DFT results

* HoV6Sn6 in P6/mmm: r2SCAN meta-GGA mass density 8.23 g/cc, energy relative to competing phases 2 meV/atom, DOS at E<sub>F</sub> 0.30 per eV per atom
* Mg2In in P-62m: r2SCAN meta-GGA mass density 4.00 g/cc, energy relative to competing phases -7 meV/atom, E<sub>coh</sub> 2.07 eV per atom, DOS at E<sub>F</sub> 0.32 per eV per atom
* In<sub>6</sub>O<sub>8</sub>(O<sub>2</sub>) in R-3: r2SCAN meta-GGA mass density 6.83 g/cc, energy relative to competing phases 132 meV/atom, E<sub>coh</sub> 4.28 eV per atom
* Zr5GaSn3 in P63/mcm: r2SCAN meta-GGA mass density 7.58 g/cc, energy relative to competing phases -62 meV/atom, E<sub>coh</sub> 5.27 eV per atom, DOS at E<sub>F</sub> 0.63 per eV per atom
* ZrNb<sub>2</sub>C<sub>3</sub> in P-3m1: r2SCAN meta-GGA mass density 7.34 g/cc, energy relative to competing phases 6 meV/atom, E<sub>coh</sub> 7.68 eV per atom, DOS at E<sub>F</sub> 0.28 per eV per atom
* Sc<sub>4</sub>AgZn in P4/mmm: r2SCAN meta-GGA mass density 4.565 g/cc, nearest-neighbor distance averaged over all atoms 2.913 Å, a-axis lattice constant 3.297 Å, cell length c 11.81 Å, mean Sc-site bond distance (CN = 12) 3.189 Å
* Sr<sub>2</sub>Mg<sub>6</sub>RhIr in Fm-3m: r2SCAN meta-GGA mass density 3.97 g/cc
* Sb<sub>10</sub>Te<sub>75</sub>Se<sub>15</sub> glass (at.%): r2SCAN+rVV10 (remark: a learned potential made the glass) ρ 5.68 g/cc
* Bi<sub>10</sub>As<sub>14</sub>O<sub>35</sub> in P1: r2SCAN meta-GGA mass density 6.47 g/cc, energy relative to competing phases 25 meV/atom, E<sub>coh</sub> 4.05 eV per atom
* Cs2Mg2Te3 in C2/m: r2SCAN+rVV10 mass density 4.14 g/cc, energy relative to competing phases 37 meV/atom, E<sub>coh</sub> 3.03 eV per atom
* CuO in C2/c: r2SCAN+U mass density 6.56 g/cc, energy relative to competing phases 33 meV/atom; vs experimental value: CuO (monoclinic, C2/c): density = 6.45 g/cm³ (293 K)
* Co<sub>7</sub>H in R-3m: r2SCAN meta-GGA mass density 8.89 g/cc, E<sub>coh</sub> 4.39 eV per atom, DOS at E<sub>F</sub> 0.76 per eV per atom
* monoclinic Ba<sub>2</sub>BiSbO<sub>6</sub>, 1 + 1 superlattice: HSE06 hybrid DFT mass density 7.453 g/cc, nearest-neighbor distance averaged over all atoms 2.175 Å, a-axis lattice constant 10.44 Å, lattice parameter b 6.031 Å, cell length c 6.080 Å, interaxial angle β in the conventional cell 125.3 degrees
* glassy Fe<sub>69</sub>W<sub>5</sub>B<sub>26</sub> (at.%): r2SCAN meta-GGA (remark: a learned potential made the glass) ρ 8.14 g/cc
* Al<sub>0.72</sub>Sr<sub>0.17</sub>Si<sub>0.11</sub>O<sub>1.015</sub>N<sub>0.303</sub> glass: r2SCAN+rVV10 (remark: a learned potential made the glass) ρ 3.345 g/cc, elastic modulus (E) 130.030 GPa, mean cationic coordination number ⟨CN⟩ 4.709, average bond length d<sub>avg</sub> 2.022 Å, formation energy per atom -2.761 eV per atom
* Ca<sub>3</sub>Ni<sub>8</sub>Pt in R-3m: GGA-PBEsol mass density 7.57 g/cc, energy relative to competing phases -2 meV/atom, DOS at E<sub>F</sub> 0.80 per eV per atom